Computed values

Q: What does PBE0 give for mixed-valence perovskite CsAuI$_{3}$?
A: The volume of the conventional unit cell (Z = 4) is 894.8 Å³ and the volume per atom is 44.74 Å³.

Q: What does PBE give for Bi1 Se1 Y1 [P4/nmm, tetragonal]?
A: The unit cell volume (Z = 2) is 164.2 Å³ and the volume per atom is 27.36 Å³.